Within r2SCAN with HSE06 band edges, the v(N) defect in YAl₃N₄ (Cm) (on the 2a site, fractional coordinates 0.57, 0, 0.27) (remark: further charges may be stable) is found to have an unpaired electron count at charge +3 of 0.00, an unpaired electron count at charge +2 of 1, an unpaired electron count at charge +1 of 0.00, an unpaired electron count at charge 0 of 1 and an unpaired electron count at charge -1 of 0.00.

The v(Se) defect in wurtzite-stannite Cu₂MgSiSe₄ (on the 2a site, fractional coordinates 0, 0.35, 0.89) was studied in r2SCAN with HSE06 band edges (remark: further charges may be stable), where its unpaired electron count at charge +1 equals 1 and its unpaired electron count at charge 0 equals 0.00.

The Mg(Na) defect in natrotantite (Na₂Ta₄O₁₁) was studied in r2SCAN with HSE06 band edges (remark: further charges may be stable), where its unpaired electron count at charge +1 equals 0.00 and its unpaired electron count at charge 0 equals 1.

Within r2SCAN with HSE06 band edges, Ni on Sc's site in Sr2ScGaO5 (Ima2) is found to have an unpaired electron count at charge +1 of 0.00, an unpaired electron count at charge 0 of 1 and an unpaired electron count at charge -1 of 2.

The v(In) defect in In₇AlAs₈ (F4̄3m) (on the 4a site, fractional coordinates 0, 0, 0) was studied in r2SCAN+rVV10 with HSE06 band edges (remark: further charges may be stable), where its unpaired electron count at charge +1 equals 0.00, its unpaired electron count at charge -2 equals 1 and its unpaired electron count at charge -3 equals 0.00.

Within r2SCAN with HSE06 band edges, Sc on Sr's site in SrSc2S4 (Pnma) (remark: further charges may be stable) is found to have an unpaired electron count at charge +1 of 0.00 and an unpaired electron count at charge 0 of 1.

Within r2SCAN+rVV10 with HSE06 band edges, the B(N) defect in hexagonal BN is found to have an unpaired electron count at charge +2 of 0.00, an unpaired electron count at charge +1 of 1, an unpaired electron count at charge 0 of 0.00, an unpaired electron count at charge -1 of 1 and an unpaired electron count at charge -2 of 0.00.

The Ba(Hf) defect in BaHfN₂ (P4/nmm) was studied in r2SCAN with HSE06 band edges, where its unpaired electron count at charge -1 equals 1 and its unpaired electron count at charge -2 equals 0.00.